Calculated properties

r2SCAN run on Mg₂Pd₆H (space group Fm3̄m) finished: volume = 13.8 Å³/atom
r2SCAN+U+rVV10 run on iron(III) bromide (FeBr₃) (space group P1) finished: volume = 31.9 Å³/atom